DFT results

Within r²SCAN, CaCo2As2 [P4/nmm] is found to have an energy above hull of 63 meV/atom, a cohesive energy of 3.99 eV/atom, a states at Fermi level of 0.46 per eV per atom, an unenhanced Sommerfeld coefficient of 5.45 mJ/(mol K²) and a density of 6.34 g/cm³.
Within r²SCAN, YPtGe2 [Cmcm] is found to have an energy above hull of 64 meV/atom, a cohesive energy of 5.26 eV/atom, a states at Fermi level of 0.29 per eV per atom, an unenhanced Sommerfeld coefficient of 2.72 mJ/(mol K²), a density of 9.10 g/cm³ and a formation energy with spin-orbit coupling of -0.866 eV/atom.
Sc4Rh7Ge6 [Im-3m] was studied in r²SCAN, where its energy above hull equals 0.0 meV/atom, its cohesive energy equals 5.54 eV/atom, its states at Fermi level equals 0.44 per eV per atom, its unenhanced Sommerfeld coefficient equals 17.9 mJ/(mol K²) and its density equals 8.28 g/cm³. Experiment gives Sc4Rh7Ge6 (Im-3m) a density of 8.269 g/cm³ (U4Re7Si6 type, 293 K).
Within r2SCAN+rVV10, Ag3SbSe4 [I-42m] is found to have an energy above hull of 52 meV/atom, a cohesive energy of 3.01 eV/atom, a states at Fermi level of 0.004 per eV per atom, an unenhanced Sommerfeld coefficient of 0.08 mJ/(mol K²), a density of 5.82 g/cm³ and a formation energy with spin-orbit coupling of -0.113 eV/atom.
Sr4Pt3Ge [Pmm2] was studied in r²SCAN, where its energy above hull equals 42 meV/atom, its cohesive energy equals 4.35 eV/atom, its states at Fermi level equals 0.42 per eV per atom, its unenhanced Sommerfeld coefficient equals 7.92 mJ/(mol K²), its density equals 7.55 g/cm³ and its formation energy with spin-orbit coupling equals -0.800 eV/atom.
SrNi5 [P6/mmm] was studied in r²SCAN, where its energy above hull equals 42 meV/atom, its cohesive energy equals 4.16 eV/atom, its states at Fermi level equals 0.90 per eV per atom, its unenhanced Sommerfeld coefficient equals 12.78 mJ/(mol K²) and its density equals 7.46 g/cm³.
Pd7InS2 [I4/mmm] was studied in r²SCAN, where its energy above hull equals 93 meV/atom, its cohesive energy equals 4.01 eV/atom, its states at Fermi level equals 0.59 per eV per atom, its unenhanced Sommerfeld coefficient equals 13.8 mJ/(mol K²) and its density equals 9.64 g/cm³.
Ba4GaSn3 [Pmm2] was studied in r²SCAN, where its energy above hull equals 32 meV/atom, its cohesive energy equals 3.35 eV/atom, its states at Fermi level equals 0.39 per eV per atom, its unenhanced Sommerfeld coefficient equals 7.36 mJ/(mol K²), its density equals 5.18 g/cm³ and its formation energy with spin-orbit coupling equals -0.756 eV/atom.
Pd4B [I41/amd] was studied in r²SCAN, where its energy above hull equals 78 meV/atom, its cohesive energy equals 4.69 eV/atom, its states at Fermi level equals 0.32 per eV per atom, its unenhanced Sommerfeld coefficient equals 3.75 mJ/(mol K²) and its density equals 10.57 g/cm³.
YV4Fe8 [I4/mmm] was studied in r²SCAN, where its energy above hull equals 79 meV/atom, its cohesive energy equals 4.66 eV/atom, its states at Fermi level equals 0.54 per eV per atom, its unenhanced Sommerfeld coefficient equals 16.4 mJ/(mol K²) and its density equals 6.97 g/cm³.
TaMnFeIr [F-43m] was studied in r²SCAN, where its energy above hull equals 23 meV/atom, its cohesive energy equals 6.10 eV/atom, its states at Fermi level equals 0.30 per eV per atom, its unenhanced Sommerfeld coefficient equals 2.80 mJ/(mol K²), its density equals 14.11 g/cm³ and its formation energy with spin-orbit coupling equals -0.362 eV/atom.
Within r²SCAN, V2W3Mo2 [C2/m] is found to have an energy above hull of 15 meV/atom, a cohesive energy of 6.45 eV/atom, a states at Fermi level of 0.46 per eV per atom, an unenhanced Sommerfeld coefficient of 7.63 mJ/(mol K²), a density of 13.33 g/cm³ and a formation energy with spin-orbit coupling of -0.083 eV/atom.
Within r²SCAN, MnPd8Bi2 [Immm] is found to have an energy above hull of 15 meV/atom, a cohesive energy of 3.98 eV/atom, a states at Fermi level of 0.33 per eV per atom, an unenhanced Sommerfeld coefficient of 8.6 mJ/(mol K²), a density of 11.56 g/cm³ and a formation energy with spin-orbit coupling of -0.250 eV/atom.
Within r²SCAN, CrIr4CuGa2 [P4/mmm] is found to have an energy above hull of 16 meV/atom, a cohesive energy of 5.50 eV/atom, a states at Fermi level of 0.30 per eV per atom, an unenhanced Sommerfeld coefficient of 5.68 mJ/(mol K²), a density of 15.75 g/cm³ and a formation energy with spin-orbit coupling of -0.288 eV/atom.
Within r²SCAN, CeRhC2 [P43] is found to have an energy above hull of 0.0 meV/atom, a cohesive energy of 6.58 eV/atom, a states at Fermi level of 0.25 per eV per atom, an unenhanced Sommerfeld coefficient of 2.40 mJ/(mol K²) and a density of 7.54 g/cm³.
Within r²SCAN, Mg2MnPd3 [C2/m] is found to have an energy above hull of 21 meV/atom, a cohesive energy of 3.80 eV/atom, a states at Fermi level of 0.31 per eV per atom, an unenhanced Sommerfeld coefficient of 4.38 mJ/(mol K²) and a density of 7.59 g/cm³.